Calculated properties

When TaSi in Pnma is calculated with HSE12s+SOC, the volume of the unit cell is 120.6 Å³, the number of formula units Z is 4 and the volume per atom is 15.07 Å³.

When MnAl₇Nb₈O₃₁F in Cm is calculated with r2SCAN, the volume of the unit cell (Z = 2) is 1152 Å³.

When SrPb2OsO6 in P21/c is calculated with r2SCAN, the volume of the unit cell (Z = 2) is 301.8 Å³.

We ran GAM on Zr₃N₂ in R3̄c and found that its volume of the unit cell (hexagonal axes, 30 atoms) is 440.6 Å³.

When SrMg₃S₄ in P4/mmm is calculated with HSE06, the volume of the unit cell is 163.4 Å³ and the number of atoms in the cell is 8.

We ran B3LYP on Li7Ge2B3O12 in I-4 and found that its volume of the unit cell is 424.3 Å³ and its number of atoms in the cell is 48.

When Ce₂Y₄Zr₃O₁₄Cl₂F₂ in P3̄m1 is calculated with r2SCAN+rVV10, the volume of the unit cell is 372.6 Å³ and the number of formula units Z is 1.

We ran rev-vdW-DF2 on SnPt₂SSe₅ in Cm and found that its volume of the unit cell (18 atoms) is 399.2 Å³ and its volume per atom is 22.18 Å³.